First-principles data

With r2SCAN+rVV10 with independent particles and HSE06's gap, where absorption reaches 1 per μm, we obtain for AsI3 (arsenic triiodide) (#148) (on the r2SCAN+rVV10 structure) (remark: by direct transitions alone, 0.06 eV above the indirect gap) a calculated optical gap of 2.88 eV. In experiments on it, the band gap is 2.08 eV (293 K, indirect, optical absorption).